DFT results

- tetragonal SbTbZr (space group I4/mmm, tetragonal): r2SCAN+rVV10 elastic constant C11 125 GPa, elastic constant C12 77.1 GPa, elastic constant C13 51.9 GPa, elastic constant C33 174 GPa, elastic constant C44 46.6 GPa, elastic constant C66 67.1 GPa